Simulation summary

Within r2SCAN+U+rVV10, Fe3Mo2Cl12 (P1) is found to have a density of 3.47 g/cm³ and an energy above competing phases of 51 meV/atom.
Within r2SCAN+rVV10, rucklidgeite (PbBi2Te4) is found to have a density of 7.78 g/cm³ and a cohesive energy of 2.94 eV/atom. In the lab, it shows a density of 7.92 g/cm³ (trigonal).
Within r2SCAN+rVV10, Mg3TeS2 (Cmc2_1) is found to have a density of 2.86 g/cm³, an energy above competing phases of 51 meV/atom and a cohesive energy of 3.78 eV/atom.
Within r2SCAN+rVV10, LaYSeS2 (Cmc21) is found to have a density of 4.88 g/cm³, an energy above competing phases of -5 meV/atom and a cohesive energy of 5.93 eV/atom.